- triclinic Y<sub>3</sub>AgO<sub>6</sub> (P-1, No. 2): r2SCAN molar heat capacity at constant volume at 50 K 28 J/(mol K), molar heat capacity at constant volume at 100 K 82 J/(mol K), molar heat capacity at constant volume at 200 K 161 J/(mol K), molar heat capacity at constant volume at 298 K 200 J/(mol K), molar heat capacity at constant volume at 600 K 235 J/(mol K), molar heat capacity at constant volume at 1000 K 244 J/(mol K)
- orthorhombic PrGaO<sub>3</sub>: r2SCAN molar heat capacity at constant volume at 50 K 14.5 J/(mol K), molar heat capacity at constant volume at 100 K 41.5 J/(mol K), molar heat capacity at constant volume at 200 K 80.5 J/(mol K), molar heat capacity at constant volume at 298 K 99.5 J/(mol K), molar heat capacity at constant volume at 600 K 117.0 J/(mol K), molar heat capacity at constant volume at 1000 K 122.0 J/(mol K)
- tetragonal NpPS<sub>4</sub> (I4<sub>1</sub>/acd, No. 142): r2SCAN molar heat capacity at constant volume at 50 K 38.4 J/(mol K), molar heat capacity at constant volume at 100 K 76.8 J/(mol K), molar heat capacity at constant volume at 200 K 113.4 J/(mol K), molar heat capacity at constant volume at 298 K 129.0 J/(mol K), molar heat capacity at constant volume at 600 K 143.4 J/(mol K), molar heat capacity at constant volume at 1000 K 147.6 J/(mol K)
- trigonal CaMg<sub>2</sub>Bi<sub>2</sub> (P-3m1, No. 164): r2SCAN+rVV10 molar heat capacity at constant volume at 50 K 49.5 J/(mol K), molar heat capacity at constant volume at 100 K 88.0 J/(mol K), molar heat capacity at constant volume at 200 K 112.5 J/(mol K), molar heat capacity at constant volume at 298 K 119.0 J/(mol K), molar heat capacity at constant volume at 600 K 123.5 J/(mol K), molar heat capacity at constant volume at 1000 K 124.0 J/(mol K)
- MgMn3Se4 (Pmn21): r2SCAN+rVV10 molar heat capacity at constant volume at 50 K 68.0 J/(mol K), molar heat capacity at constant volume at 100 K 128.0 J/(mol K), molar heat capacity at constant volume at 200 K 174.4 J/(mol K), molar heat capacity at constant volume at 298 K 187.2 J/(mol K), molar heat capacity at constant volume at 600 K 196.8 J/(mol K), molar heat capacity at constant volume at 1000 K 198.4 J/(mol K)
- rhombohedral MgZrO<sub>3</sub> (R-3, No. 148): r2SCAN molar heat capacity at constant volume at 50 K 8.0 J/(mol K), molar heat capacity at constant volume at 100 K 31.5 J/(mol K), molar heat capacity at constant volume at 200 K 73.5 J/(mol K), molar heat capacity at constant volume at 298 K 95.0 J/(mol K), molar heat capacity at constant volume at 600 K 116.0 J/(mol K), molar heat capacity at constant volume at 1000 K 121.5 J/(mol K)
- monoclinic SrSn<sub>3</sub>Se<sub>4</sub> (Pm, No. 6): r2SCAN+rVV10 molar heat capacity at constant volume at 50 K 100.8 J/(mol K), molar heat capacity at constant volume at 100 K 160.8 J/(mol K), molar heat capacity at constant volume at 200 K 188.0 J/(mol K), molar heat capacity at constant volume at 298 K 194.4 J/(mol K), molar heat capacity at constant volume at 600 K 198.4 J/(mol K), molar heat capacity at constant volume at 1000 K 199.2 J/(mol K)
- marcasite-type FeP<sub>2</sub> (Pnnm, No. 58): r2SCAN molar heat capacity at constant volume at 50 K 2.4 J/(mol K), molar heat capacity at constant volume at 100 K 17.4 J/(mol K), molar heat capacity at constant volume at 200 K 46.8 J/(mol K), molar heat capacity at constant volume at 298 K 59.7 J/(mol K), molar heat capacity at constant volume at 600 K 70.5 J/(mol K), molar heat capacity at constant volume at 1000 K 73.2 J/(mol K)
- CrVO3 (R3c): r2SCAN+U molar heat capacity at constant volume at 50 K 4.5 J/(mol K), molar heat capacity at constant volume at 100 K 24.5 J/(mol K), molar heat capacity at constant volume at 200 K 67.0 J/(mol K), molar heat capacity at constant volume at 298 K 91.0 J/(mol K), molar heat capacity at constant volume at 600 K 114.5 J/(mol K), molar heat capacity at constant volume at 1000 K 121.0 J/(mol K)
- tetragonal BeCN<sub>2</sub> (I-42d, No. 122): r2SCAN molar heat capacity at constant volume at 50 K 2.8 J/(mol K), molar heat capacity at constant volume at 100 K 13.6 J/(mol K), molar heat capacity at constant volume at 200 K 37.2 J/(mol K), molar heat capacity at constant volume at 298 K 54.0 J/(mol K), molar heat capacity at constant volume at 600 K 78.4 J/(mol K), molar heat capacity at constant volume at 1000 K 89.2 J/(mol K)
- KNaZnP2O7 (P21/c): r2SCAN molar heat capacity at constant volume at 50 K 50 J/(mol K), molar heat capacity at constant volume at 100 K 104 J/(mol K), molar heat capacity at constant volume at 200 K 168 J/(mol K), molar heat capacity at constant volume at 298 K 206 J/(mol K), molar heat capacity at constant volume at 600 K 263 J/(mol K), molar heat capacity at constant volume at 1000 K 284 J/(mol K)
- Na3HoCl6 (sodium holmium chloride) (P2_1/c, No. 14): r2SCAN+rVV10 molar heat capacity at constant volume at 50 K 94 J/(mol K), molar heat capacity at constant volume at 100 K 174 J/(mol K), molar heat capacity at constant volume at 200 K 224 J/(mol K), molar heat capacity at constant volume at 298 K 238 J/(mol K), molar heat capacity at constant volume at 600 K 246 J/(mol K), molar heat capacity at constant volume at 1000 K 248 J/(mol K)